DFT results

r2SCAN+rVV10 gives the 121Sb Mössbauer parameters of monoclinic PuNa₃Sb₂Te₆ (C2/m) an isomer shift (IS) at the Sb site relative to InSb of -7.20 mm/s, an electric quadrupole interaction parameter eQV_zz for antimony of 0.61 mm/s, a principal component of the electric field gradient at the antimony site of -1.40 ×10²¹ V/m² and a η_Q(Sb) of 0.32.

DFT (r2SCAN) gives the 121Sb Mössbauer spectrum of Nd3SbO7 (Cmcm) an isomer shift (IS) at the Sb site relative to InSb of 8.08 mm/s, an electric quadrupole interaction parameter eQV_zz for antimony of -5.00 mm/s, a principal component of the electric field gradient at the antimony site of 11.4 ×10²¹ V/m² and a η_Q(Sb) of 0.13.

r2SCAN+rVV10 predicts that the 121Sb Mössbauer spectrum of CsGaSb2 (C2/c) has an isomer shift (IS) at the Sb site relative to InSb of -0.69 mm/s, an electric quadrupole interaction parameter eQV_zz for antimony of -11.17 mm/s, a principal component of the electric field gradient at the antimony site of 25.5 ×10²¹ V/m² and a η_Q(Sb) of 0.84.

DFT (r2SCAN) gives the 121Sb Mössbauer parameters of cubic SnCo₄Sb₁₂ (Im3̄) an isomer shift (IS) at the Sb site relative to InSb of -1.00 mm/s, an electric quadrupole interaction parameter eQV_zz for antimony of 7.85 mm/s, a principal component of the electric field gradient at the antimony site of -17.9 ×10²¹ V/m² and a η_Q(Sb) of 0.69.

r2SCAN+rVV10 gives the 121Sb Mössbauer parameters of orthorhombic ZnBa₂Sb (Amm2) an isomer shift (IS) at the Sb site relative to InSb of 0.96 mm/s, an electric quadrupole interaction parameter eQV_zz for antimony of 4.83 mm/s, a principal component of the electric field gradient at the antimony site of -11.0 ×10²¹ V/m² and a η_Q(Sb) of 0.52.

r2SCAN+rVV10 gives the 121Sb Mössbauer parameters of trigonal Fr₃Sb₂Br₉ (P3̄m1) an isomer shift (IS) at the Sb site relative to InSb of -8.63 mm/s, an electric quadrupole interaction parameter eQV_zz for antimony of 1.80 mm/s, a principal component of the electric field gradient at the antimony site of -4.12 ×10²¹ V/m² and a η_Q(Sb) of 0.00.

DFT (r2SCAN) gives the 121Sb Mössbauer parameters of tetragonal Zn₂Au₂Sb (I4/mmm) an isomer shift (IS) at the Sb site relative to InSb of -3.63 mm/s, an electric quadrupole interaction parameter eQV_zz for antimony of 2.18 mm/s, a principal component of the electric field gradient at the antimony site of -4.97 ×10²¹ V/m² and a η_Q(Sb) of 0.00.